Task: estimate the r²SCAN result for NbAs (I41md).
Answer: ρ 7.92 g/cm^3, formation energy with respect to competing phases -107 meV/atom, crystal binding energy relative to isolated atoms 5.44 eV/atom and total DOS at the Fermi energy 0.06 per eV per atom
When it is measured, the density is 7.93 g/cm³ (tetragonal).

Task: estimate the optB88-vdW result for a sheet of BaSnPCl (R3m) (4 layers).
Answer: cleaving energy 0.46 J/m2